First-principles data

At the r2SCAN+rVV10 level, tetragonal Cs<sub>2</sub>TlAg<sub>2</sub>Br<sub>7</sub> (I4/mmm) shows an Im ε<sub>inter</sub> at ħω = 3 eV of 0.14 and an Im ε<sub>inter</sub> at ħω = 5 eV of 1.2.

According to r2SCAN, orthorhombic Rb<sub>2</sub>Be<sub>2</sub>Si<sub>2</sub>O<sub>7</sub> (Pnn2) has a G-modulus of 23.7 GPa, an elastic modulus of 62.1 GPa, a Poisson's ratio (μ) of 0.31, a mass per unit volume of 3.11 g/cm^3, a bulk modulus of elasticity of 49.9 GPa and an A<sub>U</sub> of 6.3. Experiment gives it a density of 3.2 g/cm³ (single crystal).

According to r2SCAN, Zr6Bi2P (P-62m) has a bare intraband plasma frequency ħω_p of 2.23 eV, a minimum Drude plasma frequency over polarization directions of 1.96 eV, a lowest plasmon frequency of 17.52 eV, a −ε<sub>1</sub>/ε<sub>2</sub> at 633 nm of 0.06, a fraction of incident sunlight absorbed by an opaque specimen of 45 % and a visible light transmission (VLT) through a 10 nm film of 25 %.

At the r2SCAN level, tetragonal MgCrAu<sub>14</sub> (P4/mmm) shows a total DOS at the Fermi energy calculated with SOC of 0.31 per eV per atom.